Computed values

Calculations on ZnNiO2 (R-3m) with r2SCAN+U yield a gain of a spin spiral over the lowest collinear order of 0.5 meV per magnetic atom, a twist of the spin spiral of 177 ° per nm, a period of the spin spiral of 20 Å and an angle from collinear of the spiral's nearest spins that turn of 53 °.

With r2SCAN, we obtain for Co2FeGa (#225) a gain of a spin spiral over the lowest collinear order of 0.0 meV per magnetic atom, a share of a twist's cost that competing couplings take away of 5 %, an angle from collinear of the spiral's nearest spins that turn of 0.00 ° and a twist of the spin spiral of 0 ° per nm.